{"compound": "cubic SnRu3C", "space_group": "#221", "method": "DFT-PBEsol", "unit cell volume (Z = 1) [Å³]": 66.25}